Simulation summary

r2SCAN run on TiHf₂Mg₃N₆ in C2/m finished: ΔE(VB1–VB2) = 0.00 eV
r2SCAN run on TcAgLiF₆ in P3̄1c finished: mean Bader charge on lithium atoms = 0.92 e, mean Bader charge on silver atoms = 0.86 e, mean Bader charge on technetium atoms = 2.40 e, mean Bader charge on fluorine atoms = -0.70 e
r2SCAN+rVV10 run on P63/m Si3N4(0001) on Fm-3m Ar(111) finished: interfacial work of separation = 0.153 J/m^2, shortest nearest-neighbor distance across the interface = 3.51 Å, interface dipole (ID) = 0.130 eV
r2SCAN+rVV10 run on MoWSe₄ in P3̄m1, calculated at 300 K finished: frequency at 50% cumulative lattice thermal conductivity = 70 1/cm, frequency at 90% cumulative lattice thermal conductivity = 117 1/cm
r2SCAN run on Sr₆N₃H₂Br in P3̄m1 finished: formation enthalpy = -1.01 eV atom⁻¹
r2SCAN run on K₂SnCl₄·H₂O in Pnma, (100) facet, top layer 2 Cl, then H, Sn, HO and 2 K finished: filled surface-state position with respect to the VB maximum = 0.15 eV, mean in-plane tensile surface stress = 0.2 N/m
r2SCAN+rVV10 run on PuThBr₆ in R3̄ finished: hull distance = 73 meV atom⁻¹, atomization energy per atom = 4.22 eV atom⁻¹, density = 5.59 g/cc, SOC-corrected formation energy = -1.813 eV atom⁻¹
r2SCAN and r2SCAN+rVV10 run on spinel CdY₂S₄ in Fd3̄m finished: optical dielectric constant = 5.54, lattice contribution to the permittivity ε_latt = 7.21, refractive index n = 2.35, optical birefringence = 0.000, reflectance R (hν < E_g) = 0.163, high-frequency polarizability α_∞ = 25.3 Å³ per formula unit
HSE06 run on Ti5C4O in Immm, (001) surface, 15.2 Å film finished: electronic density of states near the Fermi level (within about 0.2 eV) = 0.200 states/eV per atom
r2SCAN run on Zn₄Au₅Mn in P4/mmm finished: m(Mn) = 4.20 μB
r2SCAN with independent particles and HSE06's gap, at 589 nm run on SnTiO₄ in Pnc2, gap: HSE06, wavelength: 589, thickness: 500 finished: refractive index at 589 nm (for photon energies below the direct gap) = 2.20, birefringence Δn at 589 nm for a photon energy below the direct gap = 0.106
r2SCAN run on SrLa2Ir in R-3m finished: average volume of strontium atoms by Bader partitioning = 52.1 Å³, average volume of lanthanum atoms by Bader partitioning = 36.8 Å³, average volume of iridium atoms by Bader partitioning = 35.8 Å³